Computed values

Q: What does PBEsol+SOC give for NaAlVO4 [I-4] (remark: another spin order may be lower)?
A: The total magnetic moment is 1.00 μB per formula unit.

Task: estimate the r²SCAN result for Ca2SF2 [P-3m1, no. 164].
Answer: total magnetic moment 0.00 μB per formula unit

Q: What does r²SCAN+rVV10 give for Li2AgAs [Cmcm]?
A: The total magnetic moment is 0.00 μB per formula unit.

Q: What does r²SCAN give for D019 Fe3Sn?
A: The total magnetic moment is 7.98 μB per formula unit.

Task: estimate the r²SCAN+U result for FrMgCoF6 [Imma, no. 74].
Answer: total magnetic moment 0.00 μB per formula unit

Q: What does vdW-DF-cx give for SrSn2P2 [R-3m, no. 166]?
A: The total magnetic moment is 0.00 μB per formula unit.

Q: What does r²SCAN+U give for Ba3FeNb2O9 [C2/m]?
A: The total magnetic moment is 0.00 μB per formula unit.

Task: estimate the r²SCAN+U result for LiCo2CrO4 [P1, no. 1].
Answer: total magnetic moment 6.0 μB per formula unit

Task: estimate the r²SCAN result for SrSi7P10 [P1, no. 1].
Answer: total magnetic moment 0.00 μB per formula unit

Task: estimate the r²SCAN+rVV10 result for K2Yb5Si12 [P-4m2, no. 115].
Answer: total magnetic moment 0.00 μB per formula unit

Task: estimate the HSE06 result for alpha-CaAlF5 [C2/c, no. 15].
Answer: total magnetic moment 0.00 μB per formula unit

Task: estimate the r²SCAN result for TlBa2TaO6 [R-3, no. 148].
Answer: total magnetic moment 0.00 μB per formula unit

Q: What does rVV10 give for V2Sn2S7Se [P3m1, no. 156] (remark: another spin order may be lower)?
A: The total magnetic moment is 2.04 μB per formula unit.

Q: What does HSE06+D3 give for HgCd4S5 [I-4]?
A: The total magnetic moment is 0.00 μB per formula unit.

Task: estimate the PBE result for Pb2BiVO6 [P4/mmm, no. 123] (remark: not the ground state).
Answer: total magnetic moment 1.01 μB per formula unit

Task: estimate the HSEsol result for LiCuO2 [C2/m, no. 12].
Answer: total magnetic moment 0.00 μB per formula unit

Q: What does r²SCAN give for Fe4STe3 [Amm2, no. 38] (remark: another spin order may be lower)?
A: The total magnetic moment is 9.78 μB per formula unit.

Q: What does r²SCAN give for Zr2IrCu [Fm-3m, no. 225]?
A: The total magnetic moment is 0.00 μB per formula unit.

Q: What does r²SCAN+U give for CuCrF6 [R32, no. 155]?
A: The total magnetic moment is 0.00 μB per formula unit.

Q: What does r²SCAN+rVV10 give for Zr3CO4 [Pnma]?
A: The total magnetic moment is 0.00 μB per formula unit.

Task: estimate the r²SCAN result for MoOs2Ir [Cmcm, no. 63].
Answer: total magnetic moment 0.00 μB per formula unit

Q: What does r²SCAN give for PbLu15Ti16O56 [R-3m, no. 166]?
A: The total magnetic moment is 0.00 μB per formula unit.

Task: estimate the r²SCAN result for Zr2BeGe3Se [P4/nmm, no. 129].
Answer: total magnetic moment 0.00 μB per formula unit

Q: What does LDA give for MoPtTe4 [P-3m1, no. 164]?
A: The total magnetic moment is 0.00 μB per formula unit.